With GGA-PBEsol, we obtain for AlZr₂O (P6₃/mmc, No. 194) a conventional cell volume of 125.8 Å³ and a number of atoms in the cell of 8.
With RPBE, we obtain for Cu₆Au (R3̄m, No. 166) a conventional cell volume (hexagonal axes, 21 atoms) of 285.8 Å³ and a volume per atom of 13.61 Å³.
With MACE-MPA-0 (machine-learned potential), we obtain for AlIn₂ScO₆ (Cm, No. 8) a volume of the unit cell (20 atoms) of 261.4 Å³ and a volume per atom of 13.07 Å³.
Calculations on Nb₂ScC₃ (Pnma, No. 62) with r²SCAN yield a volume of the conventional unit cell (24 atoms) of 275.8 Å³ and a volume per atom of 11.49 Å³.
Calculations on La2Zr2O7 (Fd-3m) with r2SCAN+D3 yield a unit cell volume of 1255 Å³, a number of atoms in the cell of 88 and a volume per atom of 14.26 Å³.
With r²SCAN, we obtain for Sc2ZrTaN5 (P63/mmc) a volume of the conventional unit cell (Z = 2) of 220.3 Å³.
With PET-MAD-S 1.6 (machine-learned potential), we obtain for 2H-gallium monoarsenide a cell volume of 91.35 Å³ and a number of formula units Z of 2.
Calculations on Na2MoBr6 (R-3) with rVV10 yield a conventional cell volume (hexagonal axes) of 768.0 Å³ and a number of atoms in the cell of 27.
Calculations on MoNbTa₄C₆ (Cm, No. 8) with PET-MAD-S 1.6 (machine-learned potential) yield a cell volume V of 264.6 Å³ and a number of formula units Z of 2.
With r²SCAN, we obtain for α-NiMoO4 (C2/m) a unit cell volume (48 atoms) of 582.7 Å³.
With GGA-PBEsol, we obtain for CeAuGe (P63mc) a cell volume (6 atoms) of 130.5 Å³.
With r2SCAN+rVV10, we obtain for orthorhombic chromous iodide a unit cell volume of 400.3 Å³ and a number of atoms in the cell of 12.
With PET-OMat-S (machine-learned potential), we obtain for PdSrSb₂O₆ (R3, No. 146) a unit cell volume (hexagonal axes, Z = 3) of 470.3 Å³.
Calculations on ThBiKS₄ (Pmc2₁, No. 26) with r2SCAN+rVV10 yield a unit-cell volume (Z = 4) of 764.4 Å³ and a volume per atom of 27.30 Å³.
With CHGNet 0.3.0 (machine-learned potential), we obtain for willemite-II trisilicon tetranitride (I4̄3d, No. 220) a cell volume V (Z = 4) of 273.0 Å³.
With GGA-PBEsol, we obtain for Rh₂MgBaN₂ (P4/mmm, No. 123) a unit cell volume (Z = 1) of 106.1 Å³ and a volume per atom of 17.68 Å³.
With MACE-MPA-0 (machine-learned potential), we obtain for Ru₃V (P6₃/mmc, No. 194) a conventional cell volume (Z = 2) of 110.9 Å³ and a volume per atom of 13.87 Å³.
Calculations on Pt₃Y (P6₃/mmc, No. 194) with GGA-PBE yield a volume of the unit cell (8 atoms) of 142.0 Å³.
Calculations on ThRaN₂ (P6₃/mmc, No. 194) with r²SCAN yield a cell volume V (8 atoms) of 163.7 Å³.
With DFT-LDA, we obtain for ordered MgS₀.₂Te₀.₈ (I4̄m2, No. 119) a unit cell volume (20 atoms) of 596.5 Å³.
With r²SCAN, we obtain for PtTe₂ (platinum ditelluride) (Pnnm, No. 58) a volume of the conventional unit cell (Z = 2) of 156.2 Å³ and a volume per atom of 26.03 Å³.
With revPBE, we obtain for Na₂B₈O₁₃ (sodium octaborate) (P2₁/c, No. 14) (remark: it relaxed far from the starting structure) a unit cell volume of 1090 Å³, a number of atoms in the cell of 92 and a volume per atom of 11.85 Å³.
With r2SCAN+rVV10, we obtain for NbBr₅ (niobium(V) bromide) (P1̄, No. 2) a unit cell volume (12 atoms) of 367.6 Å³.
With r2SCAN+rVV10, we obtain for CdTe (P42/mnm) a cell volume V (8 atoms) of 291.7 Å³ and a volume per atom of 36.46 Å³.